| compound | symmetry | system | theory | result |
|---|---|---|---|---|
| Hf0.75Mg0.25B2 | P6/mmm | random alloy | r²SCAN | formation energy per atom -0.8 eV/atom |
| CaY<sub>2</sub>InN | P4/mmm | - | r²SCAN | C11 169 GPa; C12 49.5 GPa; C13 35.0 GPa; C33 148 GPa; C44 65.6 GPa; C66 77.1 GPa |